Within r²SCAN+U, a random alloy of LaTi0.75Ga0.25O3 [Pnma] is found to have a ΔH_mix of 4.9 meV atom⁻¹, an Ω (regular solution model) of 0.131 eV per shared site, a total spin moment per atom of 0.00 μ_B/atom, a density of 6.41 g/cm3 and a (V − V_Vegard)/V_Vegard of 0.2 %.